First-principles data

| crystal | symmetry | case | functional | CBM effective mass [m_e] |
|---|---|---|---|---|
| monoclinic Rb2BaCd2S4 | C2/m | at the lattice parameters of Cs2BaCd2S4 | PBEsol | 0.27 |
| La2GaSbO7 | Imma | - | r2SCAN | 0.38 |
| cubic Ca4Mg4Fe3H22 | P-43m | - | r2SCAN | 0.94 |
| monoclinic K3CaV2O8 | C2/m | - | r2SCAN | 27.00 |
| triclinic C7H14ClN10NdO6 | P-1 | - | r2SCAN+rVV10 | 15.00 |
| cubic LiYAuGa | F-43m | - | r2SCAN | 0.54 |
| monoclinic CsCmW2O8 | C2/c | - | r2SCAN | 3.60 |
| trigonal K3YAs2O6 | P-3m1 | - | r2SCAN | 1.30 |
| rhombohedral Sr2CuO2I | R-3m | - | MGGAC | 0.97 |
| Na2HoErS4 | P2/m | - | r2SCAN | 0.55 |
| Na2LaBiTe4 | P2/m | - | PBEsol | 0.23 |
| cubic Ra2TaMoO6 | Fm-3m | - | r2SCAN+U | 0.66 |